Computed values

## ordered Ta0.5Nb0.5Mo4 (P-1)
r2SCAN+SOC results
conventional cell volume: 160.5 Å³
number of atoms in the cell: 10

## SnMg4GeO8 (F-43m)
r2SCAN+D3(BJ) results
volume of the unit cell: 589.6 Å³
number of atoms in the cell: 56